When Sc2CoAs (space group Amm2) is calculated with HSE06 hybrid DFT, the unit cell volume (Z = 2) is 137.7 Å³.

When half-Heusler MgPtSb (space group F-43m) is calculated with LAK, the unit cell volume (Z = 4) is 255.2 Å³.